First-principles data

Compound, Space group, System, Method, Remark, Result
C-type Sc2O3, -, vacancy-Al pair (V_O–Al_Sc), PBE0, -, transition level above valence band (+2/+1) 4.17 eV; transition level above valence band (+1/0) 4.78 eV; transition level above valence band (0/-1) 5.86 eV
Ca4MgSi2N6, Fddd, interstitial H, HSE06, -, transition level above valence band (+1/-1) 2.31 eV; transition level below conduction band (+1/-1) 1.34 eV
GaAl7N8, Cm, Ga vacancy, r2SCAN with HSE06 band edges, -, transition level above valence band (-2/-3) 3.25 eV; transition level below conduction band (-2/-3) 1.98 eV
ordered W0.5Mo0.5Se2, P-6m2, Re atom occupying a W lattice site (Re_W), r2SCAN+rVV10 with HSE06 band edges, -, transition level above valence band (+1/0) 1.06 eV; transition level below conduction band (+1/0) 0.35 eV
Ga2Si2O7, P21/c, Ga on Si's site, HSE06, further charges may be stable, transition level above valence band (0/-1) 1.48 eV; transition level below conduction band (0/-1) 4.35 eV
Mg2HgS3, Fdd2, interstitial H, DD-RSH-CAM, -, transition level above valence band (+1/-1) 2.89 eV; transition level below conduction band (+1/-1) 0.60 eV
ZrSnF6, P2/c, Nb on Zr's site, r2SCAN+rVV10 with HSE06 band edges, -, transition level above valence band (0/-1) 3.75 eV
α-TeO2, -, Nb atom occupying a Te lattice site (Nb_Te), r2SCAN with HSE06 band edges, further charges may be stable, transition level above valence band (+1/-1) 2.98 eV; transition level below conduction band (+1/-1) 1.18 eV